Computed values

| Formula | Space group | Theory | Result |
|---|---|---|---|
| monoclinic Hf2Mn3Si | #12 | DFT-r2SCAN | sizes of spin moments (with spin-orbit coupling, Hf) 0.25 μB; net spin moment (with spin-orbit coupling) 1.65 μB per formula unit |
| monoclinic AmV(PO4)2 | #12 | r2SCAN+U | sizes of spin moments (with spin-orbit coupling, Am) 5.38 μB; sizes of spin moments (with spin-orbit coupling, V) 1.51 μB |
| monoclinic Co4Rh3Ir2 | #12 | DFT-r2SCAN | sizes of spin moments (with spin-orbit coupling, Co) 2.13 μB |
| Rb3CeTh2Se6 | C2/m | r2SCAN+rVV10 | sizes of spin moments (with spin-orbit coupling, Ce) 1.13 μB; net spin moment (with spin-orbit coupling) 1.72 μB per formula unit |
| cubic TiWCr2 | #225 | DFT-r2SCAN | sizes of spin moments (with spin-orbit coupling, Ti) 0.20 μB; sizes of spin moments (with spin-orbit coupling, W) 0.47 μB; sizes of spin moments (with spin-orbit coupling, Cr) 1.25 μB; net spin moment (with spin-orbit coupling) 1.76 μB per formula unit |
| tetragonal TlBa2CuHgO5 | #107 | DFT-r2SCAN | sizes of spin moments (with spin-orbit coupling, Cu) 0.59 μB |
| monoclinic Tl3Cd2UTe6 | #12 | r2SCAN+rVV10 | sizes of spin moments (with spin-orbit coupling, U) 1.66 μB |
| monoclinic Fe3Am(BO3)4 | #5 | r2SCAN+U | sizes of spin moments (with spin-orbit coupling, Fe) 4.01 μB; sizes of spin moments (with spin-orbit coupling, Am) 5.25 μB |